Calculated properties

r2SCAN meta-GGA predicts that the (001) facet of Ag$_2$CuPS$_4$ (space group I$\bar{4}$) (same orientation, cut at a different position) (remark: may be polar) has a surface energy γ of 1.01 J m-2.

r2SCAN meta-GGA gives the (211) facet of YMoB$_4$ (space group Pbam) a surface energy γ of 2.48 J m-2.

AM05 predicts that the (110) facet of TiTaW$_2$ (space group F$\bar{4}$3m) (11.2 Å thick film) (remark: doubtful: it includes the strain energy of another functional's geometry) has a surface energy γ of 2.97 J m-2.

r2SCAN meta-GGA predicts that the (10$\bar{1}$0) facet of TaCrSi (space group P$\bar{6}$2m) (Ta-terminated, with Si beneath) has a surface energy γ of 3.14 J m-2.

r2SCAN+rVV10 predicts that the (105) facet of Mg$_5$Se$_4$S (space group Immm) has a surface energy γ of 0.53 J m-2.

BLYP predicts that the (110) facet of Ti$_2$MoAu (space group P4/mmm) (11.3 Å thick film) (remark: doubtful: it includes the strain energy of another functional's geometry) has a surface energy γ of 1.36 J m-2.

PET-OMat-S (machine-learned potential) predicts that the (110) surface of Ta3W4Cr (space group P4/mmm) (11.1 Å film) has a surface energy γ of 2.76 J m-2.

DFT (PBEsol) predicts that the (10-10) surface of Hf5MoN6 (space group P-62m) (9.2 Å film) has a surface energy γ of 2.76 J m-2.

r2SCAN meta-GGA predicts that the (11$\bar{2}$0) facet of MgHfO$_3$ (space group R3c) has a surface energy γ of 1.81 J m-2.

r2SCAN meta-GGA predicts that the (11-23) surface of Ti6C (space group R-3) has a surface energy γ of 2.07 J m-2.

r2SCAN+rVV10 predicts that the (213) facet of Cu$_3$SbTe$_4$ (space group I$\bar{4}$2m) has a surface energy γ of 0.46 J m-2.

r2SCAN meta-GGA predicts that the (311) facet of spinel CdIn$_2$S$_4$ has a surface energy γ of 0.54 J m-2.

r2SCAN+rVV10 predicts that the (100) facet of CaPbSnGeTe$_4$ (space group Pmmm) has a surface energy γ of 0.33 J m-2.

r2SCAN+rVV10 predicts that the (011) facet of CuC$_5$N$_2$H$_5$I (space group P$\bar{1}$) (H-terminated, with H and H beneath) has a surface energy γ of 0.12 J m-2.

r2SCAN+U predicts that the (11$\bar{1}$) facet of BaW$_2$O$_6$ (space group C2/m) (terminated by 2 O, with W beneath) has a surface energy γ of 0.53 J m-2.

r2SCAN meta-GGA gives the (0 0 1) surface plane of Sr2AuN (space group Cmcm) a surface energy γ of 0.51 J m-2.

r2SCAN meta-GGA predicts that the (111) surface of B2 FeRh (space group Pm-3m) has a surface energy γ of 2.40 J m-2.

r2SCAN meta-GGA gives the (101) facet of Mg$_3$Ag$_7$Hg$_2$ (space group C2/m) a surface energy γ of 0.82 J m-2.

r2SCAN meta-GGA predicts that the (001) facet of α-Zr(SO$_4$)$_2$ (terminated by a half layer of O, with O, SO$_2$, O, Zr, S, O, 2 O, 2 O, O, S, Zr, O, SO$_2$, O and 2 O beneath) has a surface energy γ of 0.31 J m-2.

r2SCAN meta-GGA predicts that the (100) surface of Zr2Se (space group Pnnm) has a surface energy γ of 1.17 J m-2.

r2SCAN meta-GGA gives the (11$\bar{2}$0) facet of TaZn$_2$ (space group P6$_3$/mmc) (Zn-terminated, with Ta$_2$Zn$_2$ beneath) a surface energy γ of 2.12 J m-2.

r2SCAN meta-GGA predicts that the (11$\bar{2}$3) facet of TiMo$_4$Mn$_3$ (space group R$\bar{3}$m) has a surface energy γ of 2.53 J m-2.

HSE06 hybrid DFT gives the (001) facet of marrite (AgPbAsS$_3$) (10.8 Å thick film) a surface energy γ of 0.22 J m-2.

r2SCAN meta-GGA gives the (201) facet of KNaRu$_2$O$_6$ (space group P4/mmm) a surface energy γ of 0.82 J m-2.